First-principles data

Formula, Symmetry, Case, Method, Highest power factor over relaxation time (300 K) [×10¹⁰ W/(m K² s)], Highest power factor over relaxation time (600 K) [×10¹⁰ W/(m K² s)], Highest power factor over relaxation time (900 K) [×10¹⁰ W/(m K² s)]
BaCuScTe3, Cmcm, conduction-band electrons, HSE06 with spin–orbit coupling, 3.6, 9.9, 18